Computed values

According to r2SCAN+rVV10, a (010) slab of MgSnAsP in Cc (terminated by Mg over SnAsP) has a calculated energy gap at the surface of 1.11 eV. At the r2SCAN+U+rVV10 level, Pb2Mn3O8 in C2/m shows a Curie transition temperature of 8.0 K, a T_MFA of 47 K, a paramagnetic Curie temperature θ_p of 46 K and a spin wave (SW) bandwidth W_SW of 17 meV. At the r2SCAN level, orthorhombic yttrium nickelate shows an E_form of -2.5 eV/atom. According to AM05, Li8Cu in I4/mmm (remark: without LO-TO splitting) has a highest Γ-point phonon frequency of 392 cm-1. At the r2SCAN level, hexagonal La(OH)3 in P63/m shows a r.m.s. amplitude of thermal vibration of La along the c-axis at T = 298 K of 0.078 Å, a u_rms,⊥c(La, 298 K) of 0.091 Å, a r.m.s. amplitude of thermal vibration of O along the c-axis at T = 298 K of 0.119 Å, a u_rms,⊥c(O, 298 K) of 0.111 Å, a r.m.s. amplitude of thermal vibration of H along the c-axis at T = 298 K of 0.281 Å and a u_rms,⊥c(H, 298 K) of 0.171 Å. According to r2SCAN+rVV10 and r2SCAN, ordered Mg0.5Cd0.5SnAs2 in I-4 has an elastic tensor component C11 of 78.1 GPa, an elastic tensor component C12 of 45.7 GPa, an elastic tensor component C13 of 46.4 GPa, an elastic tensor component C33 of 75.6 GPa, an elastic tensor component C44 of 34.6 GPa and an elastic tensor component C66 of 32.8 GPa. At the r2SCAN level, Sc2Mg3Ag3 in R3m shows a bulk modulus K of 69 GPa. According to HSE06 with spin–orbit coupling, hole transport in strontium peroxide in C2/c has a thermopower at 900 K for a doping level of 1e+18 cm⁻³ of 895 uV/K, a thermopower at 900 K for a doping level of 1e+19 cm⁻³ of 696 uV/K, a thermopower at 900 K for a doping level of 1e+20 cm⁻³ of 498 uV/K and a thermopower at 900 K for a doping level of 1e+21 cm⁻³ of 301 uV/K.